orthorhombic Ga2GeO5 (Cmcm)
functional: r²SCAN
vibrational contribution to the free energy at 50 K: 74 meV per atom
vibrational contribution to the free energy at 100 K: 73 meV per atom
vibrational contribution to the free energy at 200 K: 65 meV per atom
vibrational contribution to the free energy at 298 K: 51 meV per atom
vibrational contribution to the free energy at 600 K: -29 meV per atom
vibrational contribution to the free energy at 1000 K: -188 meV per atom

cubic Y5AgSe8 (F-43m), temp. 600 K
functional: r²SCAN+rVV10
phonon thermal conductivity: 0.88 W m-1 K-1
phonon thermal conductivity of the isotopically pure crystal: 0.88 W m-1 K-1
phonon thermal conductivity for a grain size of 100 nm: 0.72 W m-1 K-1
lattice thermal diffusivity α_L: 0.62 mm²/s
constant-volume heat capacity: 1.41 MJ/(m³ K)
heat-capacity-weighted anharmonic phonon linewidth as a percentage of frequency: 5.4

orthorhombic CsPbPSe4 (Pnma)
functional: r²SCAN+rVV10
VB1–VB2 splitting: 0.00 eV

monoclinic In5AlNAs5 (Cm)
functional: r²SCAN
N(E) within ~0.4 eV of E_F: 0.106 states/eV per atom

orthorhombic MoP (molybdenum phosphide) (Pnma)
functional: r²SCAN
molybdenum 4d density of states at the Fermi energy per eV per molybdenum atom: 0.78
phosphorus 3p density of states at the Fermi energy per eV per phosphorus atom: 0.086

MnFeSi2 (P21)
functional: r²SCAN+DMFT at 600 K with a fixed double counting
spectral weight on magnetic ions normalised to the total at the poorer edge of the DMFT energy gap, assigned 0 if there is no gap or a broad band sets it: 0.00 %

monoclinic ordered PtSe0.5S1.5 (C2/m)
functional: HSE06
calculated band-gap energy: 1.45 eV

(001)-oriented α-BaZn2As2 surface
functional: r²SCAN
surface energy γ: 0.65 J/m^2

orthorhombic Co2Si(100) on top of cubic CaS(100)
functional: r²SCAN+rVV10
remark: this method failed a lab check: work of separation
work of separation per unit area: 1.59 J/m^2

Cu2Zn3O5 (R3m)
functional: r²SCAN
mass per unit volume: 5.793 g/cm^3
mean nearest-neighbour (NN) spacing: 1.944 angstrom
a-axis length: 3.194 angstrom
cell parameter along the c axis: 39.23 angstrom
average of the 4 shortest interatomic distances from the Cu site: 1.957 angstrom

tetragonal AgCuHgSiSe4 (I-4), electrons
functional: HSE06+SOC
absolute Seebeck coefficient S(T = 900 K) at doping level N = 1e+18 cm⁻³: -362 μV/K
absolute Seebeck coefficient S(T = 900 K) at doping level N = 1e+19 cm⁻³: -196 μV/K
absolute Seebeck coefficient S(T = 900 K) at doping level N = 1e+20 cm⁻³: -106 μV/K

hexagonal Ti4ZnC2Sb (P-6m2)
functional: r²SCAN
E_f: -0.68 eV atom⁻¹